Computed values

As1 Bi2 Te3 Y6 (space group C2/m)
functional: r2SCAN+rVV10
ε″ (interband, 0.5 eV): 38
ε″ (interband, 0.75 eV): 25
ε″ (interband, 1 eV): 8.7
ε″ (interband, 1.25 eV): 3.9
ε″ (interband, 1.5 eV): 3.2
ε″ (interband, 2 eV): 5.4

BaLuF5 (space group C2/c)
functional: DFT-HSE06
theoretical VBM–CBM gap: 9.5 eV